Simulation summary

compound; space group; method; result
Ni3RuSi2; Pmc21; r2SCAN; "energy above hull 0.0 meV/atom; cohesive energy 5.47 eV/atom; states at Fermi level 0.35 per eV per atom; unenhanced Sommerfeld coefficient 4.98 mJ/(mol K²); density 8.07 g/cm³"
Rh3CuAl4; Pmmm; r2SCAN; "energy above hull 40 meV/atom; cohesive energy 5.24 eV/atom; states at Fermi level 0.38 per eV per atom; unenhanced Sommerfeld coefficient 7.28 mJ/(mol K²); density 7.56 g/cm³"
Y5RhAu2; Pbam; r2SCAN; "energy above hull 19 meV/atom; cohesive energy 4.85 eV/atom; states at Fermi level 0.80 per eV per atom; unenhanced Sommerfeld coefficient 15.04 mJ/(mol K²); density 7.74 g/cm³; formation energy with spin-orbit coupling -0.765 eV/atom"
Be2(BO3)(OH)·H2O; P1; r2SCAN+rVV10; "isochoric heat capacity (50 K) 11 J/(mol K); isochoric heat capacity (100 K) 35 J/(mol K); isochoric heat capacity (200 K) 82 J/(mol K); isochoric heat capacity (298 K) 122 J/(mol K); isochoric heat capacity (600 K) 195 J/(mol K); isochoric heat capacity (1000 K) 232 J/(mol K)"